Compound  Case  Theory  Remark  Result
LaAlO₃ (110) (Pm3̄m) contacted by PtIn₂ (110) (Fm3̄m)  -  r²SCAN+rVV10 with HSE06 band edges  this method failed a lab check: a barrier's change between two metals on one substrate  electron barrier 1.30 eV; hole barrier 3.57 eV
BaAgP (0001) (P6₃/mmc) contacted by Nb₅N₆ (0001) (P6₃/mcm)  -  r²SCAN+rVV10 with HSE06 band edges  this method failed a lab check: a barrier's change between two metals on one substrate  electron barrier 0.40 eV; hole barrier 0.33 eV
Li (110)/KBr (110) interface  -  r²SCAN+rVV10 with HSE06 band edges  -  electron barrier 0.86 eV
MoTe₂ (0001) (P6₃/mmc) contacted by LaNi₂ (111) (Fd3̄m)  -  r²SCAN+rVV10 with HSE06 band edges  this method failed a lab check: a barrier's change between two metals on one substrate  electron barrier 0.32 eV; hole barrier 0.89 eV
monolayer GaTe supported on TiS₂  -  r²SCAN+rVV10 with HSE06 band edges  this method failed a lab check: a barrier's change between two contacts, against spectra  electron barrier 1.78 eV; hole barrier 0.344 eV
Pt(001) contact on GaN(0001) with N replaced by C at the interface  1.42×10¹⁴ per cm²  r2SCAN  the cell has a built-in field; an idealized interface; this method failed its lab check on Si and Ge  electron barrier 1.54 eV; hole barrier 0.81 eV
Si₂N₂O (110) (Cmc2₁) contacted by TbMg (110) (Pm3̄m)  -  r²SCAN+rVV10 with HSE06 band edges  this method failed a lab check: a barrier's change between two metals on one substrate; 4f levels left out  electron barrier 2.61 eV; hole barrier 4.04 eV
ZnO (0001) covered by RuO₂  -  r²SCAN with HSE06 band edges  this method failed its lab check  electron barrier 0.87 eV; hole barrier 1.63 eV
monolayer α-In2Se3 (tetrahedral In down) on Cd(0001)  -  r²SCAN+rVV10 with HSE06 band edges  this method failed a lab check: a barrier's change between two contacts, against spectra  electron barrier 0.0850 eV; hole barrier 1.45 eV
monolayer MoTe₂ supported on TaS₂  -  r²SCAN+rVV10 with HSE06 band edges  this method failed a lab check: a barrier's change between two contacts, against spectra  electron barrier 1.394 eV; hole barrier -0.018 eV
6H-SiC (0001) covered by Pt₅Ga₃  -  r²SCAN with HSE06 band edges  this method failed its lab check  electron barrier 1.57 eV; hole barrier 1.34 eV
La₂SiO₅ (101̄) (P2₁/c) contacted by NbGa₃ (101) (I4/mmm)  -  r²SCAN+rVV10 with HSE06 band edges  this method failed a lab check: a barrier's change between two metals on one substrate  electron barrier 2.53 eV; hole barrier 3.72 eV
a-Ba₀.₈La₀.₂O₁.₁/GaN heterojunction  -  r²SCAN with hybrid band edges  a learned potential made the glass; this method failed a lab check: barrier for electrons  electron barrier 1.223 eV
Ge (111) covered by Hf₅Si₃  -  r²SCAN with HSE06 band edges  -  electron barrier 0.45 eV; hole barrier 0.21 eV
a-Ga₀.₆Hf₀.₄O₁.₇/GaN heterojunction  -  r²SCAN with hybrid band edges  a learned potential made the glass; this method failed a lab check: barrier for electrons  electron barrier 1.051 eV
Sn (100)/LiGaO₂ (010) interface  -  r²SCAN+rVV10 with HSE06 band edges  -  electron barrier 1.44 eV
Ni (001)/LiF (001) interface  -  r²SCAN+rVV10 with HSE06 band edges  -  electron barrier 6.11 eV
ZrO₂ (001) (P4₂/nmc) contacted by WC (101̄0) (P6̄m2)  -  r²SCAN+rVV10 with HSE06 band edges  this method failed a lab check: a barrier's change between two metals on one substrate  electron barrier 1.85 eV; hole barrier 3.84 eV
Ag(111) on HfO2(−111) (baddeleyite structure)  -  r²SCAN+rVV10 with HSE06 band edges  -  electron barrier 1.86 eV
AlSb (001) covered by NiAs₂  -  r²SCAN with HSE06 band edges  this method failed its lab check  electron barrier 1.19 eV; hole barrier 0.38 eV
a-Sc₀.₇Tm₀.₃O₁.₅/4H-SiC heterojunction  -  r²SCAN with hybrid band edges  a learned potential made the glass; this method failed a lab check: barrier for electrons; 4f levels left out  electron barrier 0.381 eV
Ag on SiGe(110)  -  r²SCAN with HSE06 band edges  -  electron barrier 0.765 eV; hole barrier 0.269 eV
AlN (0001̄) covered by VPd₃  -  r²SCAN with HSE06 band edges  this method failed its lab check  electron barrier 2.70 eV; hole barrier 2.91 eV
Si (100) covered by WP₂  -  r²SCAN with HSE06 band edges  this method failed its lab check  electron barrier 0.34 eV; hole barrier 0.78 eV